{"formula": "orthorhombic SnRuSe", "sg": "Pmn2_1, no. 31", "xc": "r²SCAN+rVV10", "unit-cell volume [Å³]": 116.5, "number of atoms in the cell": 6}
{"formula": "triclinic PdPt3Si4", "sg": "P-1, no. 2", "xc": "DFT (r2SCAN)", "conventional cell volume (16 atoms) [Å³]": 239.9}
{"formula": "HgCd5S3Se3", "sg": "P3m1", "xc": "DFT (LDA)", "unit-cell volume [Å³]": 306.1, "number of atoms in the cell": 12, "volume per atom [Å³]": 25.51}
{"formula": "tetragonal Ba4Ni6WO16", "sg": "I-4m2, no. 119", "xc": "PBE+U", "volume of the conventional unit cell [Å³]": 982.8, "number of formula units Z": 2}
{"formula": "triclinic Ti16Ge8O47Se", "sg": "P1, no. 1", "xc": "hybrid DFT (HSE06)", "cell volume [Å³]": 1421, "number of atoms in the cell": 72}
{"formula": "orthorhombic Eu2Si", "sg": "Pnma, no. 62", "xc": "DFT-PBE", "cell volume V (Z = 4) [Å³]": 347.2}
{"formula": "trigonal Sn2TiS2Se4", "sg": "P3m1, no. 156", "xc": "r²SCAN+rVV10", "cell volume V [Å³]": 216.0, "number of atoms in the cell": 9, "volume per atom [Å³]": 24.00}
{"formula": "hexagonal KMo3S3", "sg": "P6_3/m, no. 176", "xc": "DFT-PBEsol", "conventional cell volume (Z = 2) [Å³]": 290.5}
{"formula": "trigonal Fe5Co", "sg": "P-3m1, no. 164", "xc": "DFT-PBEsol", "unit cell volume [Å³]": 65.86, "number of atoms in the cell": 6}
{"formula": "PtNiAgAl3", "sg": "P4mm", "xc": "DFT (r2SCAN)", "unit-cell volume (6 atoms) [Å³]": 84.59}
{"formula": "monoclinic Mg6SeS5", "sg": "Pm, no. 6", "xc": "DFT-PBEsol", "conventional cell volume [Å³]": 277.2, "number of formula units Z": 1}
{"formula": "monoclinic Ca8Mg2Ga", "sg": "C2/m, no. 12", "xc": "DFT (r2SCAN)", "volume of the conventional unit cell (22 atoms) [Å³]": 773.5}
{"formula": "Sn4Si", "sg": "P-6m2", "xc": "DFT (r2SCAN)", "conventional cell volume (40 atoms) [Å³]": 1454, "volume per atom [Å³]": 36.36}
{"formula": "Mg2HgSn3I12", "sg": "P-1", "xc": "hybrid DFT (HSE06)", "unit-cell volume (Z = 1) [Å³]": 770.4}
{"formula": "rhombohedral HgInPSe", "sg": "R3m, no. 160", "xc": "hybrid DFT (HSE06)", "conventional cell volume (hexagonal axes) [Å³]": 328.1, "number of formula units Z": 3, "volume per atom [Å³]": 27.34}
{"formula": "rhombohedral HfTaC2", "sg": "R-3m, no. 166", "xc": "MACE-MPA-0 (machine-learned potential)", "volume of the unit cell (hexagonal axes, 24 atoms) [Å³]": 282.6}
{"formula": "rhombohedral LaYS2", "sg": "R3m, no. 160", "xc": "PET-OMat-S (machine-learned potential)", "volume of the unit cell (hexagonal axes, Z = 3) [Å³]": 282.8}
{"formula": "Ti3Fe3Ir3In2Ga", "sg": "Imm2", "xc": "DFT-PBEsol", "conventional cell volume (Z = 2) [Å³]": 336.3, "volume per atom [Å³]": 14.01}
{"formula": "PbAlAsSe", "sg": "P4/mmm", "xc": "PET-OMat-S (machine-learned potential)", "unit cell volume [Å³]": 98.11, "number of formula units Z": 1, "volume per atom [Å³]": 24.53}
{"formula": "monoclinic Mg2GaAl2", "sg": "P2/m, no. 10", "xc": "PET-MAD-S 1.6 (machine-learned potential)", "unit cell volume [Å³]": 92.41, "number of atoms in the cell": 5}
{"formula": "tetragonal Ba5O4", "sg": "I4/m, no. 87", "xc": "DFT (r2SCAN)", "conventional cell volume [Å³]": 437.8, "number of atoms in the cell": 18}
{"formula": "tetragonal Li2CaSiO4 (lithium calcium orthosilicate)", "sg": "I-42m, no. 121", "xc": "DFT-PBEsol", "unit-cell volume (Z = 2) [Å³]": 162.6}
{"formula": "orthorhombic Ga2BP3", "sg": "Imm2, no. 44", "xc": "PET-MAD-S 1.6 (machine-learned potential)", "volume of the unit cell (12 atoms) [Å³]": 203.7, "volume per atom [Å³]": 16.98}
{"formula": "BeZn4STe4", "sg": "I-4", "xc": "DFT (r2SCAN)", "cell volume V [Å³]": 506.5, "number of atoms in the cell": 20}
{"formula": "CaMgAu2In2", "sg": "P-3m1", "xc": "r²SCAN+SOC", "unit cell volume (Z = 1) [Å³]": 133.4}
{"formula": "cubic Bi2Rh2O7", "sg": "Fd-3m, no. 227", "xc": "DFT (LDA)", "unit cell volume [Å³]": 1051, "number of formula units Z": 8}
{"formula": "tetragonal Ag2Cu3", "sg": "P4/nmm, no. 129", "xc": "DFT-PBEsol", "cell volume (Z = 2) [Å³]": 134.8}
{"formula": "MgHfF6", "sg": "Fm-3m", "xc": "DFT (r2SCAN)", "unit-cell volume (Z = 4) [Å³]": 503.0}
{"formula": "CaCd2", "sg": "I4/mmm", "xc": "DFT-PBEsol", "volume of the unit cell [Å³]": 146.2, "number of formula units Z": 2, "volume per atom [Å³]": 24.36}
{"formula": "rhombohedral Al5B2P2As5", "sg": "R3m, no. 160", "xc": "DFT-PBEsol", "unit cell volume (hexagonal axes) [Å³]": 817.9, "number of formula units Z": 3}
{"formula": "Hf3Be2Ge2", "sg": "Immm", "xc": "DFT (r2SCAN)", "cell volume V (Z = 2) [Å³]": 220.2, "volume per atom [Å³]": 15.73}
{"formula": "Sc4Rh2PdIn", "sg": "R-3m", "xc": "DFT (r2SCAN)", "unit cell volume (hexagonal axes, Z = 3) [Å³]": 439.2}